First-principles data

Within vdW-DF, ZnAl4 (space group Ccce) is found to have a volume of the unit cell of 382.0 Å³ and a number of formula units Z of 4.

Hf4CoPd (space group P4/mcc) was studied in r2SCAN meta-GGA, where its unit cell volume equals 223.7 Å³ and its number of atoms in the cell equals 12.

Within PET-OMat-S (machine-learned potential), AgCuCdPbSe4 (space group I-4) is found to have a unit cell volume (Z = 2) of 445.9 Å³.

TiGe (space group P6_3/mmc) was studied in DFT (PBEsol), where its unit cell volume (Z = 2) equals 69.49 Å³.

Within DFT (PBEsol), K2C8(BH4) (space group R3m) is found to have a unit cell volume (hexagonal axes) of 555.8 Å³, a number of formula units Z of 3 and a volume per atom of 12.35 Å³.

Hg3CdS4 (space group P-43m) was studied in r2SCAN meta-GGA, where its unit cell volume equals 207.0 Å³ and its number of atoms in the cell equals 8.

ScZrGa6 (space group P4/mmm) was studied in r2SCAN meta-GGA, where its volume of the conventional unit cell equals 135.8 Å³ and its number of atoms in the cell equals 8.

Within r2SCAN+U, Mn2O3 (manganese(III) oxide) (space group R-3) is found to have a cell volume (hexagonal axes, Z = 6) of 308.1 Å³.

Y6SnSiC2 (space group Fm-3m) was studied in r2SCAN meta-GGA, where its cell volume equals 909.3 Å³ and its number of formula units Z equals 4.

Within r2SCAN meta-GGA, Ag16Cd7NiSi8O32 (space group C2) is found to have a unit-cell volume of 1682 Å³, a number of atoms in the cell of 128 and a volume per atom of 13.14 Å³.

PdPtBr5 (space group C2/m) was studied in r2SCAN+rVV10, where its volume of the unit cell equals 430.6 Å³ and its number of atoms in the cell equals 14.

TaMn4Al3 (space group P4/mmm) was studied in DFT (PBEsol), where its cell volume equals 102.6 Å³, its number of atoms in the cell equals 8 and its volume per atom equals 12.83 Å³.

Within r2SCAN meta-GGA, Sc3MgSi (space group I4/mcm) is found to have a conventional cell volume of 1728 Å³ and a number of formula units Z of 16.

Mo4SiP (space group P4/mcc) was studied in r2SCAN meta-GGA, where its unit cell volume (12 atoms) equals 169.8 Å³.

Within rSCAN, Ge (germanium) is found to have a volume of the unit cell (8 atoms) of 182.9 Å³ and a volume per atom of 22.87 Å³.

Li2SiO3 (space group C2/m) was studied in r2SCAN meta-GGA, where its unit-cell volume equals 179.8 Å³ and its number of formula units Z equals 4.

Pb4SbAsBr2 (space group I-4m2) was studied in PET-OMat-S (machine-learned potential), where its unit cell volume (Z = 2) equals 551.9 Å³.

Gd2Cu9Mn3P7 (space group Pm) was studied in PBE+U, where its volume of the conventional unit cell equals 299.9 Å³ and its number of formula units Z equals 1.

Ti2SnS5Te (space group P1) was studied in r2SCAN+D3(BJ), where its unit-cell volume equals 202.9 Å³ and its number of atoms in the cell equals 9.

ThOs2P2 (space group P4/nmm) was studied in r2SCAN meta-GGA, where its cell volume equals 167.4 Å³, its number of formula units Z equals 2 and its volume per atom equals 16.74 Å³.

La3IrZn (space group Fmmm) was studied in r2SCAN meta-GGA, where its unit cell volume (Z = 8) equals 1072 Å³.

Lu11Y11Ag2O36 (space group P1) was studied in r2SCAN meta-GGA, where its volume of the conventional unit cell equals 859.8 Å³, its number of formula units Z equals 1 and its volume per atom equals 14.33 Å³.

Within DFT (PBEsol), CsAgCl2 (space group P4/mmm) is found to have a cell volume V of 124.6 Å³ and a number of formula units Z of 1.

I2Cl (space group P1) was studied in rVV10, where its unit cell volume equals 229.1 Å³ and its number of formula units Z equals 2.